Calculated properties

[r²SCAN] CuAgRbS₂ (space group No. 119): E_f = -0.5 eV atom⁻¹
[r2SCAN0] zinc-blende BeS (space group F-43m), +3% uniaxial strain along [111]: computed min. direct gap = 7.345 eV
[PBE] SnRh₂Sc (space group No. 225): computed E_g = 0.0 eV
[HSE06] La2SiO4Se (space group Pbcm): volume = 16 Å3/atom